DFT results

Sc4Au2In5 (No. 10)
functional: r²SCAN
shear modulus G: 41.1 GPa
Young's modulus: 105 GPa
Poisson ratio (ν): 0.28
volumetric mass density: 7.91 g/cm3
bulk modulus −V(∂P/∂V): 76.4 GPa
universal elastic anisotropy (A_U): 0.76

VNi2Ga (No. 225)
functional: PET-OMAD-S (machine-learned potential)
lowest optical-branch frequency at the BZ center (negative for an imaginary mode): 135.0 1/cm

TlMgSbTe3 (P21/m)
functional: r²SCAN+rVV10
volume per atom: 33.8 Å³ per atom

Sc2Pd6Pt (No. 69)
functional: r²SCAN
principal EFG component V_zz at the Sc site: 0.72 ×10²¹ V/m²
(V_xx − V_yy)/V_zz at the Sc site: 0.95
Sc quadrupolar coupling magnitude: 3.83 MHz
max. NQR freq. (Sc): 0.740 MHz

Y3Cu4Zn4 (No. 71)
functional: r²SCAN
400–700 nm absorption cross section per volume of a sphere in water in the small-particle limit: 37 μm²/μm³
700–1350 nm absorption cross section per volume of a sphere in water in the small-particle limit: 3.0 μm²/μm³

K3Ag3HgCl8 (No. 166)
functional: r²SCAN+rVV10
E_hull: 40 meV per atom
cohesion energy: 2.89 eV/atom
volumetric mass density: 3.91 g/cm3
ΔH_f (incl. SOC): -1.323 eV/atom

SrTl (No. 221)
functional: r²SCAN
elastic stiffness C11: 45.6 GPa
elastic stiffness C12: 22.5 GPa
elastic stiffness C44: 26.7 GPa

AlAsO4 (I-4)
functional: r²SCAN
strongest infrared line wavenumber: 935 1/cm
infrared intensity I_IR of the strongest IR-active phonon: 1566 km/mol
total intensity of the IR-active modes: 3595 km/mol
highest polar LO phonon frequency: 1036 1/cm

sodalite-type Ca4Al6O13
functional: r²SCAN
incompressibility: 101 GPa

AlIrLi2 (No. 139)
functional: AM05
formation energy per atom: -0.25 eV/atom

CsCl-type HfIr
functional: vdW-DF-cx
calculated energy gap: 0.00 eV

Cu2TiTe3 (No. 12)
functional: r²SCAN+rVV10
volumetric mass density: 6.67 g/cm3
energy relative to competing phases: -30 meV per atom
cohesion energy: 3.93 eV/atom
density of states at the Fermi energy: 0.05 per eV per atom

InGaZnO4 (No. 10), nitrogen substitutional on oxygen, ordered mixed crystal
functional: HSE06
remark: shallow levels aren't counted
minimum stable defect charge q: -1 e

Cs2PtC2 (No. 164), conduction-band electrons
functional: r²SCAN + SOC
remark: The undoped crystal's own electrons and holes change the coefficient by 10 μV/K or more up to 10¹⁸ per cm³ at 900 K, and the second set's often at heavier doping and lower temperature too. Those values hang on the gap, and on giving electrons and holes the same relaxation time. r2SCAN usually makes a gap too narrow. HSE06 gives these bands a gap of 1.53 eV
Seebeck coefficient (1e+18 cm⁻³ doping, 600 K): -542 uV/K
Seebeck coefficient (1e+19 cm⁻³ doping, 600 K): -348 uV/K
Seebeck coefficient (1e+20 cm⁻³ doping, 600 K): -188 uV/K
Seebeck coefficient (1e+21 cm⁻³ doping, 600 K): -90 uV/K

CuZr2S4 (No. 227)
functional: r²SCAN
number of electrons in occupied 3d states per Cu atom: 9.7
Cu 3d-band center vs. E_F (occupied states): -2.71 eV
number of electrons in occupied 4d states per Zr atom: 2.7
number of electrons in occupied 3p states per S atom: 4.7
S 3p-band center vs. E_F (occupied states): -4.43 eV

Ga2AlAs3 (No. 119)
functional: r²SCAN+rVV10
calculated energy gap: 1.43 eV